DFT results

[r2SCAN+rVV10 shifted to the HSE06 gap] C2H7N4O5PZn (P21/c, no. 14): principal refractive index at 589 nm (axis inclined 40° to c) = 1.63, n_b(589 nm) = 1.67, refractive index at 589 nm in a direction 33° from the a axis = 1.75
[WC] AgTlSe2 (R-3m), +2.4% biaxial strain in the (11-20) plane (remark: doubtful): strain energy = 6.789 meV/atom
[r2SCAN+rVV10] Cs4CdP2 (R-3m): average QTAIM charge of Cs = 0.70 e, average QTAIM charge of Cd = 0.04 e, average QTAIM charge of P = -1.42 e
[r²SCAN] Hf6ZnSb2 (P-62m): ρ × λ (worst axis) = 68.0 ×10⁻¹⁶ Ω m²
[r²SCAN] Zn3In4 (P6/mmm): L* value = 95, CIELAB a* = 0.00, b* = 0.00, chroma C* = 0.00
[HSE03] ZrSc2CaO6 (R3, no. 146), P = 7.5 GPa: calculated band gap = 5.9 eV
[r²SCAN] Sr3Pd2Zn4 (C2/m): average QTAIM atomic volume of Sr = 20.3 Å3, average QTAIM atomic volume of Pd = 30.7 Å3, average QTAIM atomic volume of Zn = 24.3 Å3
[r2SCAN with spin–orbit coupling] Rh2Te2BrCl (Cm, no. 8): r2SCAN gap with SOC = 0.78 eV
[r²SCAN] Mn9YSi2 (I41/amd, no. 141): yttrium site moment = -0.05 Bohr magnetons
[r²SCAN] CaGe2O5 (Pbam): dE_g/dT at 300 K = -0.85 meV/K, band gap ZPR = -670 meV, band gap renormalization at 300 K = -803 meV, thermal shift of the energy gap on going from 0 to 300 K = -133 meV, orientationally averaged clamped-ion permittivity = 3.60
[r2SCAN, Reuss's bound at 300 K] Nb2BaO6 (C2221, no. 20): r2SCAN Reuss-averaged bulk modulus at 300 K = 89.0 GPa
[r2SCAN+rVV10] film of hexagonal WC(10-10) on cubic Al(100): interfacial work of separation = 4.37 J m⁻², closest atomic contact across the interface = 2.08 Å, contact potential difference Φ(WC) − Φ(Al) = 1.22 eV
[r²SCAN] VNbHf (Imma, no. 74): total magnetic moment per atom = 0.0 μB per atom
[mTASK] Al2Mg2S3Te2 (P-3m1, no. 164): m_e* = 0.34 mₑ
[r2SCAN+rVV10] C3H5N5 (P21/c, no. 14): E_hull = 47 meV/atom, cohesive energy (E_coh) = 4.70 eV atom⁻¹, mass density = 1.68 g/cm3
[r²SCAN] ZnSr3As2O9 (P-3m1, no. 164): bulk elastic modulus = 152 GPa
[r²SCAN] FeCaOSe (Cmc21, no. 36): formation energy = -1.8 eV atom⁻¹
[r²SCAN] KBe2BO3F2 (R32, no. 155) (remark: signs depend on the cell's orientation): ionic contribution to the clamped EO tensor element r11 = 0.07 pm/V, ionic contribution to the clamped EO tensor element r41 = -0.13 pm/V
[r²SCAN] Tc4Ti2Sc (R-3m, no. 166): total magnetic moment per atom = 0.0 μB per atom
[r²SCAN] Fe8Al4C (Pmm2): total magnetic moment per atom = 0.0 μB per atom
[HSE06] Nb2CoSrN4 (Cmcm, no. 63): calculated band gap = 0.0 eV
[HSE06] amorphous Nb28.57O71.43, C_O defect, mean value for the sites sampled (remark: this method failed its lab check; a learned potential made the glass; the carrier often lies away from the defect): charge-state transition level (0/1-) referenced to the VBM = 3.98 eV, charge-state transition level (0/1-) under the CBM = 0.34 eV, charge-state transition level (1-/2-) referenced to the VBM = 3.58 eV, charge-state transition level (1-/2-) under the CBM = 0.74 eV
[r²SCAN] Zn3Pr (Pnma, no. 62): ħω_max = 25 meV
[r2SCAN+U] MnRbFr2O4 (Imm2, no. 44): hole effective mass along the b axis = 16 mₑ, hole mass parallel to the c-axis = 23 mₑ, hole effective mass along [100] = 26 mₑ